formula & space group & theory & result \\
\hline
trigonal Ca$_{2}$O$_{2}$SeTeZn$_{2}$ & P3m1 & DFT (PBEsol) & unit-cell volume 156.6 Å³; number of atoms in the cell 8; volume per atom 19.57 Å³ \\
La2CuSi & P4/mmm & DFT (PBE) & cell volume 99.71 Å³; number of formula units Z 1; volume per atom 24.93 Å³ \\
hexagonal C40 titanium disilicide & - & r2SCAN+D3(BJ) & unit cell volume (Z = 3) 123.4 Å³ \\
brownmillerite Sr2In2O5 & Ima2 & r2SCAN meta-GGA & unit cell volume (36 atoms) 564.8 Å³; volume per atom 15.69 Å³ \\
rhombohedral NSiTi$_{2}$ & R$\bar{3}$m & r2SCAN-L & cell volume (hexagonal axes) 150.8 Å³; number of atoms in the cell 12 \\
monoclinic BaO$_{5}$Sr$_{4}$ & C2/m & r2SCAN meta-GGA & cell volume V 359.8 Å³; number of formula units Z 2; volume per atom 17.99 Å³ \\
simple cubic elemental bismuth & Pm$\bar{3}$m & DFT (PBEsol) & cell volume V (1 atom) 33.48 Å³ \\
monoclinic AuMgZn$_{3}$ & P2$_{1}$/m & r2SCAN meta-GGA & unit-cell volume 165.8 Å³; number of formula units Z 2 \\
tetragonal copper aluminum telluride & I$\bar{4}$2d & r2SCANh & unit-cell volume (Z = 4) 437.8 Å³; volume per atom 27.36 Å³ \\
TiFeCo2 & Fm-3m & r2SCAN meta-GGA & unit-cell volume (16 atoms) 197.4 Å³; volume per atom 12.34 Å³ \\
tetragonal GeMoSi & P4/nmm & r2SCAN meta-GGA & conventional cell volume 85.26 Å³; number of formula units Z 2 \\
SrScGa & P4/nmm & rev-vdW-DF2 & unit cell volume 170.9 Å³; number of formula units Z 2 \\
tetragonal PbTe$_{2}$ & I4/mcm & DFT (PBEsol) & conventional cell volume 385.2 Å³; number of formula units Z 4; volume per atom 32.10 Å³ \\
Ti8C7 & Fm-3m & r2SCAN meta-GGA & unit cell volume 646.2 Å³; number of formula units Z 4 \\
wurtzite BeSe & P63mc & PET-OMat-S (machine-learned potential) & volume of the unit cell 69.55 Å³; number of formula units Z 2 \\
monoclinic P$_{2}$PtSi$_{2}$ & P2$_{1}$ & r2SCAN meta-GGA & volume of the unit cell 167.7 Å³; number of formula units Z 2; volume per atom 16.77 Å³ \\